{"formula": "monoclinic BiGaTe", "sg": "No. 8", "xc": "r2SCAN+rVV10", "average electron effective mass [mₑ]": 0.23}
{"formula": "monoclinic Pb4Cd2S3Se3", "sg": "No. 12", "case": "uniaxial [010] strain of +2.25%", "xc": "GGA-PBEsol", "lowest ω_opt(Γ) (< 0 if imaginary) [cm⁻¹]": -28.55}
{"formula": "RbCsSc2S4", "sg": "P-6m2", "xc": "HSE", "theoretical lowest direct bandgap [eV]": 3.541}
{"formula": "tetragonal TiV4Cr", "sg": "No. 123", "xc": "r²SCAN", "average partial charge on titanium by Bader partitioning [e]": 0.75, "average partial charge on vanadium by Bader partitioning [e]": -0.05, "average partial charge on chromium by Bader partitioning [e]": -0.54}
{"formula": "LaAu6Al", "sg": "P4/mmm", "xc": "r²SCAN", "DOS at the Fermi level [per eV per atom]": 0.34}
{"formula": "orthorhombic Ba3Al2F12", "sg": "No. 58", "case": "T = 300 K", "xc": "r²SCAN", "100 × F_cubic/F_harmonic at classical thermal displacements": 16, "percent of heat-carrying phonon scattering due to four-phonon processes": 15, "wave-like tunneling share of κL in percent": 48}
{"formula": "monoclinic YSi2", "sg": "No. 12", "xc": "r²SCAN", "average on-site force constant of Y [N/m]": 128, "average on-site force constant of Si [N/m]": 152}
{"formula": "tetragonal Ti4Rh5Pt4", "sg": "No. 87", "xc": "r²SCAN", "modulus of elasticity in shear [GPa]": 97.4, "elastic modulus (E) [GPa]": 256, "lateral contraction ratio ν": 0.32, "density [g/cm^3]": 13, "bulk modulus [GPa]": 231, "universal anisotropic index": 0.56}
{"formula": "silicon calcium aluminum oxide glass (Si0.7Ca0.22Al0.08O1.74)", "xc": "r²SCAN", "remark": "a learned potential made the glass", "dielectric constant κ (static)": 6.26}
{"formula": "orthorhombic VSe5", "sg": "No. 63", "case": "ferromagnetic (001) sheets with alternating magnetization", "xc": "rev-vdW-DF2", "largest local spin magnetic moment μ_spin [μ_B]": 1.068, "relative energy vs. FM start [meV per V atom]": -1.23}
{"formula": "rhombohedral TlAgO2", "sg": "No. 166", "xc": "r²SCAN", "theoretical energy gap [eV]": 0.0}
{"formula": "monolayer SnSe2 in contact with TaS2", "xc": "r2SCAN+rVV10", "unrelaxed work of separation W_sep [J/m²]": 0.252, "vertical separation dz at the interface [Å]": 3.35, "WF of the contact [eV]": 6.13, "vacuum level shift on adding the 2D layer [eV]": -0.169}